Computed values

r²SCAN run on C2GeSi7 (R3m) finished: volume of the conventional unit cell (hexagonal axes) = 484.6 Å³, number of formula units Z = 3
r²SCAN run on LaNaNi2O6 (P3m1) finished: volume of the conventional unit cell (Z = 1) = 115.7 Å³
vdW-DF2 run on cubic double perovskite strontium aluminum niobate finished: volume of the conventional unit cell = 508.2 Å³, number of formula units Z = 4
SevenNet-0 (machine-learned potential) run on Co2FeSn3 (Cmmm) (remark: not the ground state) finished: volume of the conventional unit cell (Z = 2) = 208.7 Å³
r²SCAN run on CeO6PtSr2 (C2/m) finished: volume of the conventional unit cell = 283.0 Å³, number of atoms in the cell = 20
r2SCAN+rVV10 run on Bi2CdCs2Mg (P-4m2) finished: volume of the conventional unit cell (6 atoms) = 225.5 Å³
RPBE run on B5CMg3 (Amm2) finished: volume of the conventional unit cell (Z = 2) = 170.9 Å³
GGA-PBEsol run on BeZnGe2Bi4 (I-4) finished: volume of the conventional unit cell = 469.8 Å³, number of formula units Z = 2, volume per atom = 29.36 Å³